Crystal; Symmetry; Method; Volume-normalized absorption cross section of a small nanosphere in water (400–700 nm) [μm²/μm³]; Volume-normalized absorption cross section of a small nanosphere in water (700–1350 nm) [μm²/μm³]
Sr3Pd; Cmcm; r2SCAN+rVV10; 47; 7.3
Al₃Ag₇; No. 25; DFT-r2SCAN; 10; 2.3
Al₂Ag₂MgLa; No. 164; DFT-r2SCAN; 18; 6.8
Zr₃Sc; No. 25; DFT-r2SCAN; 13; 4.5
AuNi₄Lu; No. 216; DFT-r2SCAN; 20; 3.6
Ir₄YLa₂Ge₃; No. 115; DFT-r2SCAN; 11; 5.9
Y₄TeS₂; No. 166; r2SCAN+rVV10; 27; 7.9
Pt₄Ca₃Si₄; No. 71; DFT-r2SCAN; 26; 6.1
Heusler SnPd₂Ho; -; DFT-r2SCAN; 24; 5.8
Sn₁₃Rh₄Sm₃; No. 223; DFT-r2SCAN; 11; 3.7
Al₂Ga₂Mg₇; No. 2; DFT-r2SCAN; 7.3; 2.4
Au₃Pd₂Mg₃; No. 47; DFT-r2SCAN; 25; 3.8
Pt₃La₂Ge; No. 69; DFT-r2SCAN; 16; 5.6
Cu₄YSi₃; No. 123; DFT-r2SCAN; 19; 7.7
In₂Au₃Ge; No. 36; DFT-r2SCAN; 8.9; 1.9
MgZrGa; I4/mmm; DFT-r2SCAN; 15; 6.6